First-principles data

- hexagonal LaLuO3 [No. 187]: MACE-MPA-0 (machine-learned potential) unit cell volume 99.60 Å³, number of atoms in the cell 5
- tetragonal Ni5ZnIn2N2 [No. 139]: revTPSS unit cell volume (Z = 2) 234.6 Å³
- orthorhombic Sr8Cu7HgF32 [No. 71]: r²SCAN+U volume of the conventional unit cell (96 atoms) 1380 Å³
- NbMnP [Pnma]: r2SCAN unit-cell volume 161.8 Å³, number of atoms in the cell 12
- monoclinic AgCdInSe3 [No. 8]: PET-OMat-S (machine-learned potential) unit cell volume 352.1 Å³, number of formula units Z 2
- GaAl3N2P2 [P3m1]: PBEsol unit cell volume 122.1 Å³, number of formula units Z 1, volume per atom 15.26 Å³
- monoclinic Ag2MgSiO4 [No. 12]: optB88-vdW cell volume 182.6 Å³, number of atoms in the cell 16, volume per atom 11.41 Å³
- rhombohedral GaRhF6 [No. 148]: WC conventional cell volume (hexagonal axes, 24 atoms) 284.6 Å³
- orthorhombic ScInTe3 [No. 36]: rVV10 conventional cell volume (20 atoms) 677.5 Å³, volume per atom 33.87 Å³
- orthorhombic CaNi2O3(O2) [No. 59]: r²SCAN+U cell volume (Z = 2) 205.6 Å³, volume per atom 12.85 Å³
- NaVO3 [R-3]: r²SCAN+rVV10 cell volume (hexagonal axes, Z = 6) 335.1 Å³
- CaYIr2Ga [Imm2]: HISS conventional cell volume 200.5 Å³, number of atoms in the cell 10
- monoclinic Nb3N2 [No. 12]: r2SCAN unit cell volume (Z = 32) 1981 Å³
- cubic NiPdCuSn [No. 216]: r2SCAN volume of the conventional unit cell (16 atoms) 228.3 Å³
- NaBaScH6 [P-6]: r²SCAN+rVV10 unit cell volume 111.8 Å³, number of atoms in the cell 9, volume per atom 12.42 Å³
- orthorhombic NbRuP [No. 62]: r2SCAN unit cell volume (12 atoms) 169.1 Å³